| Formula | Symmetry | Theory | Remark | Total magnetic moment [μB per formula unit] |
|---|---|---|---|---|
| Ba3Cu2S2F4 | I4/mmm | r2SCAN | - | 0.00 |
| Co10CrGe5Mn4 | R-3m | r2SCAN | - | 24.08 |
| Ba2SiTe4 | P21/m | r²SCAN+rVV10 | - | 0.00 |
| Sc6SbSe5 | C2/m | r²SCAN+rVV10 | - | 0.00 |
| O3RuSb | Pm-3m | BEEF-vdW | doubtful; another spin order may be lower | 1.09 |
| Co5Ti | Cmmm | LDA (VWN) | - | 5.31 |
| Sr2TiRuO6 | P4/mmm | PBEsol | other calculations of this phase find no net moment | 0.62 |
| Fe2CoPtNi2 | P4mm | r2SCAN | another spin order may be lower | 9.37 |
| MgBeTe2 | I-42d | HSE06+D3 | - | 0.00 |
| ZnAl2GeN4 | Pmn21 | r2SCAN | - | 0.00 |
| Al2Be2Mn | P-1 | r2SCAN | - | 0.00 |
| CsRb2PtGe4 | Pmmn | r²SCAN+rVV10 | - | 0.00 |
| CuZrCl6 | C2 | r2SCAN | - | 0.00 |
| InNa3O12P2SiZr | Cc | r2SCAN | - | 0.00 |
| CsCu6NaS4 | R3m | r2SCAN | - | 0.00 |
| BeMnAsCl | Cm | LDA | - | 0.00 |
| L10 CoFe | P4/mmm | r2SCAN | - | 1.16 |
| Cr2O12Si5 | P1 | r²SCAN+U | - | 0.00 |
| CoFe3 | P4/mmm | r2SCAN | - | 9.78 |
| Ag2InY2 | P4/mbm | r2SCAN | - | 0.00 |
| InMg2N4Sb | Pmn21 | r2SCAN | - | 0.00 |
| CuMgNaTe2 | P2/m | r²SCAN+rVV10 | - | 0.00 |
| CaSiSr | Pnma | optB86b-vdW | - | 0.00 |
| F3Ni4S5 | Imm2 | PBE | another spin order may be lower | 2.99 |
| CsP3Zn4 | P4/mmm | r2SCAN | - | 0.00 |
| CrSBr | Pmmn | vdW-DF-cx | - | 3.0 |
| BiFeO2S | P4mm | HSE06 | - | 0.00 |
| Al3CuPd | Cmcm | r2SCAN | - | 0.00 |
| Cl2CsLi | P4/nmm | HSE06 | - | 0.00 |
| Cs5Ca10Br2Cl2F21 | Cmcm | r2SCAN | - | 0.00 |
| NNbNi2Zr3 | Fd-3m | r2SCAN | - | 0.00 |
| Cs2InAlO4 | C2221 | HSE06 | - | 0.00 |